DFT results

Ba3PtGa2 (C2/c) by r2SCAN -> volume of the unit cell (24 atoms) 799.0 Å³, volume per atom 33.29 Å³
BaNi₄O₈ (R3̄m, #166) by r2SCAN+U+rVV10 -> volume of the unit cell (hexagonal axes, 39 atoms) 526.5 Å³, volume per atom 13.50 Å³
CsKGe₂Cl₆ (Fm3̄m, #225) by r2SCAN+rVV10 -> volume of the unit cell 1127 Å³, number of formula units Z 4
MoGaSi (Fdd2) by r2SCAN -> volume of the unit cell (Z = 8) 342.2 Å³
CsIn2 (Imma) by HSE06 -> volume of the unit cell (12 atoms) 446.0 Å³
TmNiSb (F4̄3m, #216) by PBEsol -> volume of the unit cell (Z = 4) 244.9 Å³, volume per atom 20.41 Å³
SmPd₂As₂ (I4/mmm, #139) by r2SCAN -> volume of the unit cell 187.7 Å³, number of formula units Z 2, volume per atom 18.77 Å³
Sr-åkermanite (Sr₂MgSi₂O₇) by optB86b-vdW -> volume of the unit cell 333.4 Å³, number of formula units Z 2, volume per atom 13.89 Å³
CaAl₂C₂ (P3̄m1, #164) by r2SCAN -> volume of the unit cell (Z = 1) 64.80 Å³
TaNbP₂ (P4/mmm, #123) by PET-OMAD-S (machine-learned potential) -> volume of the unit cell 63.39 Å³, number of formula units Z 1, volume per atom 15.85 Å³
zinc-blende NbN by optB88-vdW -> volume of the unit cell (Z = 4) 109.4 Å³
NbPd₃ (Pmmn, #59) by PBEsol -> volume of the unit cell 119.7 Å³, number of atoms in the cell 8, volume per atom 14.96 Å³
Ge3Si8C (Cm) by r2SCAN -> volume of the unit cell 476.6 Å³, number of formula units Z 2, volume per atom 19.86 Å³
Ni2CuAl5 (P2) by r2SCAN -> volume of the unit cell 105.1 Å³, number of atoms in the cell 8
tetragonal ZrOS by rev-vdW-DF2 -> volume of the unit cell (6 atoms) 82.93 Å³, volume per atom 13.82 Å³
Sr₂NI (R3̄m, #166) by r2SCAN+rVV10 -> volume of the unit cell (hexagonal axes, Z = 3) 319.0 Å³
TaVCr (Cmcm) by PBEsol -> volume of the unit cell (24 atoms) 337.2 Å³
LaPt (Cmcm, #63) by r2SCAN -> volume of the unit cell (Z = 4) 202.4 Å³
ZnS (P6₃mc, #186) by PET-OMAD-S (machine-learned potential) -> volume of the unit cell (40 atoms) 768.8 Å³, volume per atom 19.22 Å³
Cr2Ir (C2/m) by r2SCAN -> volume of the unit cell (Z = 4) 147.7 Å³
CuTcO₄ (I4̄, #82) by r2SCAN -> volume of the unit cell (12 atoms) 247.0 Å³
BaLa₈Ir₄ (C2/m, #12) by r2SCAN -> volume of the unit cell (Z = 2) 937.0 Å³
hessite (Ag₂Te) by LDA -> volume of the unit cell 258.3 Å³, number of formula units Z 4
TiMo (Imma, #74) by PBEsol -> volume of the unit cell 124.2 Å³, number of formula units Z 4
Tl₃TaS₄ (I4̄3m, #217) by B3LYP -> volume of the unit cell (16 atoms) 515.4 Å³
Sr2PdO4 (Cmmm) by HSE06 -> volume of the unit cell 230.9 Å³, number of atoms in the cell 14
Ra₂PdO₃ (Immm, #71) by r2SCAN+D3(BJ)-ATM -> volume of the unit cell (Z = 2) 224.4 Å³
rutile MgF₂ (P4₂/mnm, #136) by LDA -> volume of the unit cell 62.57 Å³, number of formula units Z 2
cubic GaSb by PBEsol -> volume of the unit cell (8 atoms) 228.5 Å³
HfZr2N4 (I-42d) by r2SCAN -> volume of the unit cell 307.2 Å³, number of atoms in the cell 28, volume per atom 10.97 Å³
Sn₃TeS₂Se₃ (P3m1, #156) by optB88-vdW -> volume of the unit cell (Z = 1) 239.1 Å³
LuBiO₂ (R3̄m, #166) by r2SCAN -> volume of the unit cell (hexagonal axes, 12 atoms) 211.6 Å³